- tetragonal PrSF(001) with a fcc Pt(100) overlayer: r²SCAN+rVV10 (remark: this method failed a lab check: work of separation) W_sep 2.29 J/m²
- cubic HfO₂(110) with a cubic BeSe(110) overlayer: r²SCAN+rVV10 W_sep 1.75 J/m², smallest cross-interface atomic separation 1.59 Å, interfacial dipole shift 2.98 eV